formula & symmetry & case & functional & remark & result \\
\hline
RbPb2NpBr8 & P2/m, monoclinic & - & r²SCAN+U & - & magnitude of m_s(Np) with SOC 3.65 Bohr magnetons; net spin moment μ_S from a spin-orbit calculation 3.88 μB per formula unit \\
Cmc21 BaZnF4(110) on P42/mnm SnO2(101) & - & - & r²SCAN+rVV10 with HSE06 band edges & - & valence band offset ΔE_v (positive if lower in SnO2) -1.15 eV; conduction band offset ΔE_c (positive if lower in SnO2) 3.17 eV \\
C20H36NiS8 & P-1, triclinic & - & HSE06 & - & computed energy gap 0.70 eV \\
(NH4)2C6O8N6 & C2/m & - & r²SCAN+rVV10 & - & E above hull 527 meV atom⁻¹; cohesive energy of the solid 4.43 eV/atom; density ρ 1.94 g/cc \\
CsUBS4 & P21/m, monoclinic & - & r2SCAN & - & net magnetization 0.14 T \\
Ni2CoV3(PO4)6 & P1, triclinic & - & r²SCAN+U & - & C24 -4.7 GPa; C25 0.7 GPa; C26 -18.0 GPa; C34 -8.1 GPa; C35 -15.3 GPa; C36 -2.6 GPa \\
C2H6SeSCl2 & P21 & - & r²SCAN+rVV10 & - & electron effective mass 4.20 m_e \\
CaV2O6 & C2/m, monoclinic & O-site N, Wyckoff position 4i (0.25, 0, 0.4) & r²SCAN with HSE06 band edges & further charges may be stable & (3+/2+) thermodynamic transition level above the valence band edge 1.15 eV; (3+/2+) thermodynamic transition level below the conduction band edge 3.36 eV; (2+/0) thermodynamic transition level above the valence band edge 1.32 eV; (2+/0) thermodynamic transition level below the conduction band edge 3.19 eV; (0/−) thermodynamic transition level above the valence band edge 2.28 eV; (0/−) thermodynamic transition level below the conduction band edge 2.22 eV \\
BiMgO3 & P21/c, monoclinic & electron transport & HSE06 + SOC & - & Seebeck coefficient at 600 K and a carrier concentration of 1e+18 cm⁻³ -614 μV K⁻¹; Seebeck coefficient at 600 K and a carrier concentration of 1e+19 cm⁻³ -418 μV K⁻¹; Seebeck coefficient at 600 K and a carrier concentration of 1e+20 cm⁻³ -240 μV K⁻¹; Seebeck coefficient at 600 K and a carrier concentration of 1e+21 cm⁻³ -127 μV K⁻¹ \\
NbAu5 & Cmmm, orthorhombic & - & r2SCAN & - & density ρ 16.91 g/cc; nearest-neighbor distance averaged over all atoms 2.808 angstrom; lattice constant a 4.391 angstrom; b lattice parameter 12.01 angstrom; lattice parameter c 4.016 angstrom; mean distance d_avg of the 12 nearest atoms from the Au site 2.931 angstrom \\
Cs6Au5Br & C2/m, monoclinic & - & r2SCAN & - & mean Cs Bader volume 41.3 Å3; mean Au Bader volume 53.0 Å3; mean Br Bader volume 49.3 Å3 \\
KAgPu2S4 & Cmcm, orthorhombic & - & r²SCAN shifted to the HSE06 gap & - & RI (long-wavelength limit) 2.47; ε_inf 6.11; 589 nm refractive index 2.46; double refraction at long wavelengths 0.141; Δn(589 nm) 0.361; direct optical absorption onset E_onset at 1 μm⁻¹ 1.78 eV \\
ordered InP0.8Sb0.2 & I-4m2, tetragonal & ε_biax = -2% in the (001) plane & GFN1-xTB (tight binding) & - & strain energy per atom 5.005 meV atom⁻¹; mean in-plane stress σ_∥ (positive = tensile) -1.423 GPa \\
Al6Ge & R-3, rhombohedral & - & the RPA on formation and cohesion (on r²SCAN's orbitals) & - & ACFDT-RPA formation energy 0.08 eV/atom; atomisation energy per atom within the random phase approximation (RPA) 3.24 eV/atom \\
film of Al on a-SiO2 & - & - & r²SCAN with HSE06 band edges & a learned potential made the glass; doubtful & p-SBH 5.33 eV \\
V2WRe(211) surface & Fm-3m, cubic & - & r2SCAN & - & surface energy per unit area 3.65 J/m^2 \\